First-principles data

IrRh2Y3 [P4/mmm, #123] was studied in DFT (r2SCAN), where its total magnetic moment equals 0.20 μB per formula unit.
Fe2TaSi [Fm-3m] was studied in DFT (r2SCAN), where its total magnetic moment equals 0.00 μB per formula unit.
Within DFT (r2SCAN), Cs3F12KV2 [P-4m2, #115] (remark: another spin order may be lower) is found to have a total magnetic moment of 2.00 μB per formula unit.
Within r²SCAN+U, NaV3O7 [Pnma] is found to have a total magnetic moment of 0.00 μB per formula unit.
Within DFT-PBE, CdCrTe2 [R3m] (remark: another spin order may be lower) is found to have a total magnetic moment of 4.0 μB per formula unit.
Within r²SCAN+rVV10, ruthenium trioxide [Ama2, #40] is found to have a total magnetic moment of 0.00 μB per formula unit.
Within hybrid DFT (HSE06), LiVSe2 [R-3m] (remark: another spin order may be lower) is found to have a total magnetic moment of 2.0 μB per formula unit.
Cd3O16Zn13 [Pmm2, #25] was studied in PBE0, where its total magnetic moment equals 0.00 μB per formula unit.
Within hybrid DFT (HSE06), Li2Mg2Ni4Sb7Sc3Zn3 [I-4m2, #119] is found to have a total magnetic moment of 0.00 μB per formula unit.
PtTe5 [P-3m1, #164] was studied in r²SCAN+rVV10, where its total magnetic moment equals 0.00 μB per formula unit.
Within DFT (r2SCAN), Fe7Si2 [P-3m1, #164] is found to have a total magnetic moment of 16.47 μB per formula unit.
Within DFT (r2SCAN), pyroxene-type BiGaO3 is found to have a total magnetic moment of 0.00 μB per formula unit.
Within DFT (r2SCAN), CoPd5Si2 [Pmc21] is found to have a total magnetic moment of 0.00 μB per formula unit.
Within DFT (r2SCAN), KLiO6V2 [C2/c, #15] is found to have a total magnetic moment of 0.00 μB per formula unit.
Within DFT (r2SCAN), Ge6Mn6Zr [P6/mmm, #191] is found to have a total magnetic moment of 0.00 μB per formula unit.
Within DFT (r2SCAN), CaEu3N2Pd [R3m, #160] (remark: the magnetic order is undecided) is found to have a total magnetic moment of 0.00 μB per formula unit.
Within DFT (r2SCAN), delafossite AgInO2 [R-3m] is found to have a total magnetic moment of 0.00 μB per formula unit.
ClF4O2Sb3 [P-1, #2] was studied in r²SCAN+rVV10, where its total magnetic moment equals 0.00 μB per formula unit.
Co3Nb [P6_3mc, #186] was studied in r²SCAN0, where its total magnetic moment equals 6.0 μB per formula unit.
Within DFT (r2SCAN), Li2Si2S5 [I-4] is found to have a total magnetic moment of 0.00 μB per formula unit.
VScO3 [P63/mmc] was studied in DFT (r2SCAN) (remark: another spin order may be lower), where its total magnetic moment equals 2.0 μB per formula unit.
Within DFT (r2SCAN), BCoIr2Sc [P4/mmm, #123] is found to have a total magnetic moment of 1.51 μB per formula unit.
Within B3LYP, orthoferrite SmFeO3 (remark: in its own antiferromagnetic order; 4f moments left out) is found to have a total magnetic moment of 0.00 μB per formula unit.
Within DFT (r2SCAN), Co2Eu3H12 [P-3m1, #164] is found to have a total magnetic moment of 21.00 μB per formula unit.